Computed values

DFT (r2SCAN) predicts that the (103) surface of ThCr2Si2-type LaCo2Si2 in I4/mmm (top layer Co, then Si) has an atom-projected moment m of the Co atoms closest to the surface of 1.43 Bohr magnetons.